First-principles data

At the r²SCAN with HSE06 band edges level, a vacant Pb site (Va_Pb) in Pb6B10O21 (P-1, triclinic) (site 2i at 0.34 0.14 0.7, in the growth that favours it most) (remark: further charges may be stable) shows a defect formation energy at the valence band maximum (q = -1) of 3.92 eV and a defect formation energy at the valence band maximum (q = -2) of 5.29 eV.